Computed values

Calculations on La2IrAu3Al4 (space group P-4m2) with r2SCAN meta-GGA yield a 5d orbital population per Au atom (occupied states) of 9.5, a band center ε_5d − E_F of occupied Au states of -5.56 eV, a 3p orbital population per Al atom (occupied states) of 2.2 and a band center ε_3p − E_F of occupied Al states of -3.10 eV.
Calculations on monoclinic Ir3Zn22 (space group C2/m) with r2SCAN meta-GGA yield a 5d orbital population per Ir atom (occupied states) of 8.6, a band center ε_5d − E_F of occupied Ir states of -3.03 eV, a 3d orbital population per Zn atom (occupied states) of 10 and a band center ε_3d − E_F of occupied Zn states of -7.69 eV.
With r2SCAN meta-GGA, we obtain for cubic VFeNiSi (space group F-43m) a 3d orbital population per V atom (occupied states) of 4.0, a band center ε_3d − E_F of occupied V states of -2.66 eV, a 3d orbital population per Fe atom (occupied states) of 7.0, a band center ε_3d − E_F of occupied Fe states of -2.59 eV, a 3d orbital population per Ni atom (occupied states) of 8.9 and a band center ε_3d − E_F of occupied Ni states of -2.90 eV.
With r2SCAN meta-GGA, we obtain for orthorhombic LaCrSi (space group Pnma) a 5d orbital population per La atom (occupied states) of 2.3, an occupied La 5d band centre relative to the VBM of -2.24 eV, a 4f orbital population per La atom (occupied states) of 0.2, an occupied La 4f band centre relative to the VBM of -1.50 eV, a 3d orbital population per Cr atom (occupied states) of 4.9 and an occupied Cr 3d band centre relative to the VBM of -1.98 eV.